## monoclinic intermetallic TaMo4 (C2/m)
DFT (r2SCAN) results
unit-cell volume (Z = 2): 161.0 Å³
volume per atom: 16.10 Å³

## orthorhombic intermetallic Zr2TiV6Mn3 (Immm)
DFT (r2SCAN) results
unit-cell volume: 340.4 Å³
number of atoms in the cell: 24

## orthorhombic intermetallic Hf6NbCr2In3 (Cmmm)
MACE-MPA-0 (machine-learned potential) results
unit-cell volume (Z = 2): 475.6 Å³
volume per atom: 19.81 Å³

## SrEu3O4 (Pm-3m)
MACE-MPA-0 (machine-learned potential) results
unit-cell volume: 134.2 Å³
number of formula units Z: 1
volume per atom: 16.78 Å³

## rhombohedral In10MgSe10S6 (R3m)
DFT (r2SCAN) results
unit-cell volume (hexagonal axes, Z = 3): 2099 Å³

## triclinic Mn3Na6Si2O10 (P1)
r2SCAN+U results
unit-cell volume: 289.2 Å³
number of atoms in the cell: 21

## rhombohedral intermetallic PtNi (R-3m)
DFT (LDA) results
unit-cell volume (hexagonal axes): 76.05 Å³
number of atoms in the cell: 6

## hexagonal intermetallic LuAu2 (P6/mmm)
WC results
unit-cell volume: 60.62 Å³
number of formula units Z: 1
volume per atom: 20.21 Å³

## AlIn2Ga2As5 (Cm)
hybrid DFT (HSE06) results
unit-cell volume: 500.2 Å³
number of atoms in the cell: 20

## monoclinic SnHfSiGeO8 (Cm)
MACE-MPA-0 (machine-learned potential) results
unit-cell volume (24 atoms): 286.9 Å³
volume per atom: 11.95 Å³

## monoclinic Pb6S2SeTe3 (C2/m)
DFT (r2SCAN) results
unit-cell volume: 745.1 Å³
number of atoms in the cell: 24
volume per atom: 31.05 Å³

## trigonal lanthanum iron oxide LaFe3O6 (P3m1)
DFT-PBEsol results
remark: not the ground state
unit-cell volume: 123.2 Å³
number of atoms in the cell: 10